Crystal, Symmetry, Theory, Remark, Result
chalcopyrite MgSnP2, -, r2SCAN, -, net moment 0.00 μB/formula unit
Hf2Pt3Zn, P-3m1, r2SCAN, -, total spin moment 0.00 μB per formula unit
CaPtGa2O5, P1, r2SCAN, -, total magnetic moment per formula unit 0.00 μB
rocksalt BaO, Fm-3m, r²SCAN+rVV10, -, total spin moment per formula unit 0.00 μB
Cu3PSe2S2, Pmn2_1, HSE06, -, magnetic moment per formula unit 0.00 μB
L12-ordered AuNi3, -, PBEsol, another spin order may be lower, magnetic moment 1.66 μB per formula unit
B2 ZrCo, -, HSEsol, not the ground state, net magnetic moment 1.01 μB/formula unit
TiCu2H, P4/nmm, r2SCAN, -, total magnetic moment 0.58 μB/formula unit